Crystal; Symmetry; Theory; Remark; Shear modulus (Hill average) [GPa]; Young's modulus (Hill average) [GPa]; Poisson's ratio (Hill average); Longitudinal speed of sound in a polycrystal [km/s]; Transverse speed of sound in a polycrystal [km/s]; Elastic Debye temperature [K]
Au6AgIn3; #11; PET-OMAD-S (machine-learned potential); -; 15.41; 43.73; 0.419; 2.809; 1.051; 132.1
Mn2PtB2; #65; MACE-MPA-0 (machine-learned potential); doubtful: it relaxed to a cell whose proportions differ from the given one's by over 8%; 125.9; 310.0; 0.231; 5.683; 3.361; 519.2